First-principles data

According to DFT-PBEsol, CdSnZnO3 (space group P2_1/m) has a cell volume of 166.4 Å³, a number of atoms in the cell of 12 and a volume per atom of 13.87 Å³. At the DFT (LDA) level, Sc3B5N8 (space group Pmm2) shows a unit cell volume of 147.5 Å³, a number of formula units Z of 1 and a volume per atom of 9.219 Å³. According to DFT (r2SCAN), Ca2C3 (space group Cmce) has a cell volume V (20 atoms) of 291.6 Å³ and a volume per atom of 14.58 Å³. At the DFT-PBEsol level, ZnRhTe (space group F-43m) shows a volume of the unit cell (Z = 4) of 226.2 Å³ and a volume per atom of 18.85 Å³. According to HSE06+D3, LaHCl2 (space group Cmcm) has a unit cell volume (16 atoms) of 370.2 Å³ and a volume per atom of 23.14 Å³. According to r2SCAN+rVV10, CaAgBi (space group P6_3mc) has a cell volume V of 156.5 Å³ and a number of formula units Z of 2. At the DFT (r2SCAN) level, ordered KTa0.5Nb0.5O3 (space group C2) shows a cell volume V of 316.9 Å³ and a number of atoms in the cell of 20. At the DFT-PBEsol level, ordered Ag2Te0.5Se0.5 (space group P4mm) shows a conventional cell volume (6 atoms) of 146.1 Å³ and a volume per atom of 24.35 Å³. According to r2SCAN+rVV10, LiNbSe3 (space group P4mm) has a unit cell volume (Z = 1) of 145.2 Å³. At the DFT (LDA) level, ordered Sn0.25Si0.75O2 (space group P3m1) shows a unit cell volume of 230.9 Å³ and a number of atoms in the cell of 12. At the DFT-PBEsol level, Sc4AsP2Bi (space group P2/m) shows a conventional cell volume (8 atoms) of 162.9 Å³. At the PET-OMAD-S (machine-learned potential) level, Ruddlesden–Popper Sr3V2O7 (space group I4/mmm) shows a conventional cell volume of 289.3 Å³ and a number of atoms in the cell of 24.